Calculated properties

| crystal | symmetry | case | functional | remark | result |
|---|---|---|---|---|---|
| MnSr2O3Br | P4/nmm, No. 129 | - | r2SCAN+U+rVV10 | - | volume 17 Å³/atom |
| Ti2SeS3 | Pm, No. 6 | - | r2SCAN+rVV10 | - | interband ε2 (0.5 eV) 5.7; interband ε2 (0.75 eV) 9.9; interband ε2 (1 eV) 9.8; interband ε2 (1.25 eV) 12; interband ε2 (1.5 eV) 17; interband ε2 (2 eV) 17 |
| U(C2O4)2·2H2O | C2/c | - | r2SCAN+rVV10 | - | energy above hull 60 meV/atom; cohesive energy 5.46 eV/atom; density 3.71 g/cm³; formation energy with spin-orbit coupling -1.527 eV/atom |
| alpha-copper molybdate | - | temperature: 300 | Boltzmann equation in the hybrid HSE06 | without scattering by spins | mean lattice thermal conductivity at 300 K by the Boltzmann equation in HSE06 1.42 W/(m K); lattice thermal conductivity in its worst direction at 300 K by the Boltzmann equation in HSE06 0.88 W/(m K); ratio of the best direction's lattice thermal conductivity to the worst's at 300 K by the Boltzmann equation in HSE06 2.18 |